Calculated properties

1. HfV8W3 (P3m1): r²SCAN E_hull 23 meV/atom, E_coh 5.68 eV atom⁻¹, N(E_F) 0.52 per eV per atom, bare Sommerfeld coefficient 14.8 mJ/(mol K²), ρ 10.83 g/cm³, formation energy E_f calculated with spin–orbit coupling (SOC) -0.038 eV atom⁻¹
2. orthorhombic CaSc5Ag6 (Immm, No. 71): r²SCAN E_hull 24 meV/atom, E_coh 3.54 eV atom⁻¹, N(E_F) 0.73 per eV per atom, bare Sommerfeld coefficient 20.6 mJ/(mol K²), ρ 6.13 g/cm³